Simulation summary

Mn2BeCs2Te4 [#134] by HSE06 -> calculated bandgap energy 2.81 eV
cubic SnK2Br6 by HSEsol -> calculated bandgap energy 2.27 eV
HgHfB2O6 [#1] by r2SCANh -> calculated bandgap energy 3.42 eV
NaInSe2 [R-3m], +3.6% biaxial strain in the (0001) plane by PBEsol -> calculated bandgap energy 0.83 eV
GaLiSb [#194] by PBEsol -> calculated bandgap energy 0.00 eV
VCrRb2Cl6 [#139] by r2SCAN+rVV10 -> calculated bandgap energy 0.65 eV
CrAsO4 [Cmcm] by r2SCAN+U -> calculated bandgap energy 2.53 eV
IrSeBr [#186] by r²SCAN -> calculated bandgap energy 1.61 eV